First-principles data

Compound  Symmetry  Method  Computed spin-resolved band gap (one channel) [eV]
Ba2GdZrO6  C2/m  hybrid DFT (HSE06)  5.95
CsFeUSe3  Cmcm  hybrid DFT (HSE06)  2.86
CaY15O24  C2  hybrid DFT (HSE06)  5.73
Cs6RuF12  R-3  hybrid DFT (HSE06)  4.91
Eu2Si  Pnma  hybrid DFT (HSE06)  0.65
Sr4MgTi3O12  Im-3m  hybrid DFT (HSE06)  4.60
YPu2F8  C2/m  hybrid DFT (HSE06)  8.98
Cs3RbCd2F9  P-3m1  hybrid DFT (HSE06)  6.69